DFT results

- Hg2Mn2S3Se [R3m]: MACE-MPA-0 (machine-learned potential) (remark: not the ground state) lowest optical phonon frequency at Γ (imaginary shown as negative) 21.08 cm^-1
- Mg2Sb2Sr [P-3m1]: PBEsol lowest optical phonon frequency at Γ (imaginary shown as negative) 74.53 cm^-1, average lattice thermal conductivity at room temperature 6.347 W m-1 K-1, κL perpendicular to c at room temperature 6.460 W m-1 K-1, c-axis lattice thermal conductivity at room temperature 6.119 W m-1 K-1, average κL at room temperature (isotopically pure) 6.446 W m-1 K-1